Simulation summary

Crystal & Space group & Theory & Density of states at the Fermi level [per eV per atom] \\
\hline
Y2Ge & P-62m & DFT (r2SCAN) & 0.32 \\
Y4RuSe2 & Cmcm & r2SCAN+rVV10 & 0.61 \\
PuNiGa & P-62m & DFT (r2SCAN) & 0.83 \\
La12Cu5Ga & Immm & DFT (r2SCAN) & 1.29 \\
BaSr3Au & Pm-3m & DFT (r2SCAN) & 0.79 \\
Cu2InGa3 & P-4m2 & DFT (r2SCAN) & 0.29 \\
LaYCo4B4 & P4/mmm & DFT (r2SCAN) & 0.39 \\
MnPd3Ag2 & Cmmm & DFT (r2SCAN) & 0.20 \\
Sc2Ag2Al & Cmmm & DFT (r2SCAN) & 0.68 \\
Sr3PdGa2 & Pnma & DFT (r2SCAN) & 0.79 \\
CuAgSn4 & C2/c & DFT (r2SCAN) & 0.39 \\
Pd4PtBi & C2/m & DFT (r2SCAN) & 0.52 \\
Y2Co14B & P4_2/mnm & DFT (r2SCAN) & 0.84 \\
LiY3S4 & Pm-3m & DFT (r2SCAN) & 0.21 \\
Ba2Pd6SiAs & R-3m & DFT (r2SCAN) & 0.42 \\
Cu3MoCl9 & Cc & r2SCAN+rVV10 & 0.30 \\
ScHf2N3 & P-3m1 & DFT (r2SCAN) & 0.24 \\
ScHfNiPt & F-43m & DFT (r2SCAN) & 0.76 \\
CaAg7Ga5 & Imm2 & DFT (r2SCAN) & 0.30 \\
ScZr2Ga & P4/mmm & DFT (r2SCAN) & 0.97 \\
DyIrGe & Pnma & DFT (r2SCAN) & 0.32 \\
Rb2PaU3O12 & R-3m & DFT (r2SCAN) & 0.59 \\
UTcS3 & Pnma & DFT (r2SCAN) & 0.45 \\
Ti2Ir2PdCuAl2 & P-4m2 & DFT (r2SCAN) & 0.64 \\
CaRu2Al10 & Cmcm & DFT (r2SCAN) & 0.31 \\
SrHgSn & P6_3mc & DFT (r2SCAN) & 0.080 \\
UBi & R-3m & r2SCAN+rVV10 & 0.19 \\
HfAgSi & P-6m2 & DFT (r2SCAN) & 0.49 \\
MoNiGe & Pnma & DFT (r2SCAN) & 0.47 \\
SrYIn & I4/mmm & DFT (r2SCAN) & 0.24 \\
HfGa2 & Imma & DFT (r2SCAN) & 0.18 \\
NiInNbSe3 & P2_1/m & DFT (r2SCAN) & 0.13 \\